First-principles data

Within r2SCAN meta-GGA, K2Re3C2N2Se5 (P21/c) is found to have a unit cell volume of 1344 Å³ and a number of atoms in the cell of 56.

CaAgPb₂ (P4/nmm) was studied in vdW-DF-cx, where its conventional cell volume equals 206.2 Å³ and its number of formula units Z equals 2.

Within r2SCAN meta-GGA, TaVCrCo (I4/mmm) (remark: doubtful) is found to have a unit-cell volume (16 atoms) of 216.7 Å³ and a volume per atom of 13.54 Å³.

Within DFT (PBEsol), Hg3ZnS2Te2 (P3m1) is found to have a cell volume V of 226.1 Å³ and a number of formula units Z of 1.

Mn3Ga2Al2 (C2/m) was studied in SevenNet-l3i5 (machine-learned potential), where its unit cell volume equals 189.2 Å³, its number of atoms in the cell equals 14 and its volume per atom equals 13.52 Å³.

Zr₄CoAl (I422) was studied in r2SCAN meta-GGA, where its unit cell volume equals 236.8 Å³ and its number of formula units Z equals 2.

LiAlO₂ (lithium metaaluminate) (P6₃/mmc) was studied in r2SCAN meta-GGA, where its unit cell volume (Z = 2) equals 78.75 Å³.

GaP (gallium(III) phosphide) (P6₃/mmc) was studied in GFN1-xTB (tight binding) (remark: doubtful: it relaxed to a cell whose proportions differ from the given one's by over 8%), where its unit-cell volume (Z = 2) equals 123.0 Å³.

SrAuSF (P4/nmm) was studied in BEEF-vdW, where its conventional cell volume equals 158.1 Å³ and its number of formula units Z equals 2.

Within MACE-MPA-0 (machine-learned potential), Ag₂Ta₂P₃Cl₃ (Amm2) is found to have a volume of the conventional unit cell (Z = 2) of 389.6 Å³.

Ta3Cu2Al4 (C2/m) was studied in r2SCAN meta-GGA, where its cell volume V (Z = 2) equals 272.8 Å³.

Within MACE-MPA-0 (machine-learned potential), Ta₃CN₂ (P3̄m1) is found to have a unit cell volume (Z = 2) of 132.4 Å³.